We ran PET-OMat-S (machine-learned potential) on CrFeCoSn [F-43m] (remark: without LO-TO splitting) and found that its top zone-centre optical mode is 232 cm-1.

We ran r2SCAN+rVV10 on Tl3La2PuS6 [C2/m] and found that its E_form is -1.7 eV atom⁻¹.

We ran r2SCANh on MgZrN2 [I41/amd] and found that its calculated electronic band gap is 1.6 eV.

We ran DFT-r2SCAN on the (100) face of SrSeO3 [Pnma] (top layer O, then Se) and found that its γ_surf is 0.3 J/m².

When InAl4As4Sb [I-4m2] (+1.6% biaxial strain in the (001) plane) is calculated with GFN1-xTB (tight binding), the average volume per atom is 23 A^3/atom.

We ran r2SCAN+U+rVV10 on CdCl2-type CoCl2 [R-3m] (absolute temperature 600 K) and found that its phonon frequency below which 50% of the heat is carried for a grain size of 100 nm is 73 cm-1 and its phonon frequency below which 90% of the heat is carried for a grain size of 100 nm is 143 cm-1.

We ran DFT-r2SCAN on CaMg5P4 [P-3m1] (+2.4% biaxial strain in the (0001) plane, other dimensions held) and found that its static k value is 21.

When TiPdCu2Zn [P21/m] is calculated with DFT-r2SCAN, the DOS(E_F) is 0.51 per eV per atom.

We ran r2SCAN+U on CaInVF6 [P312] and found that its basal-plane hole effective mass is 3.6 m_0 and its c-axis hole effective mass is 2.1 m_0.

When Mg2AlVO6 [R3] is calculated with DFT-r2SCAN (remark: signs depend on the cell's orientation), the e11 is -0.46 C/m², the e14 is 0.19 C/m², the e15 is 2.31 C/m², the e22 is 1.09 C/m², the e31 is 1.67 C/m² and the e33 is 3.32 C/m².

We ran DFT-r2SCAN on Mg2Si5N8 [Cc] and found that its ferroelectric switching barrier (upper bound) is 302 meV atom⁻¹, its upper bound to the double-well depth of the polar distortion is 292 meV atom⁻¹, its intrinsic coercive field E_c (upper bound) is 134 MV/cm and its energy of the nonpolar reference structure relative to the polar phase is 292 meV atom⁻¹.

When the In0.0625Ga0.9375N/Al0.1875Ga0.8125N heterojunction, pseudomorphic on Al0.5Ga0.5N(0001) is calculated with HSE06 with spin–orbit coupling (remark: this method failed a lab check: barrier for holes), the valence band offset E_v(first layer) − E_v(second layer) is 0.236 eV.

When RbCuO2 [Cmcm] (absolute temperature 600 K) is calculated with DFT-r2SCAN, the κ_L,a is 0.70 W/m-K, the b-axis lattice thermal conductivity is 1.1 W/m-K and the κ_ph ∥ c is 5.8 W/m-K.

When Ni2PtAg3Bi6 [R-3] (biaxially strained by -1% in the (0001) plane) is calculated with PET-OMAD-S (machine-learned potential), the average volume per atom is 22 A^3/atom.

We ran DFT-r2SCAN on Cu9Zn2Ge [P4/mmm] and found that its E_form is 0.0 eV atom⁻¹.

When a silicon atom occupying an oxygen site in a-HfO2 (averaged over sites) is calculated with DFT-HSE06 (remark: this method failed its lab check; a learned potential made the glass), the transition level ε(-1/-2) measured from the VBM is 4.34 eV, the transition level ε(-1/-2) measured down from the CBM is 1.31 eV, the transition level ε(+2/0) measured from the VBM is 3.81 eV, the transition level ε(+2/0) measured down from the CBM is 1.84 eV, the transition level ε(0/-2) measured from the VBM is 4.44 eV and the transition level ε(0/-2) measured down from the CBM is 1.21 eV.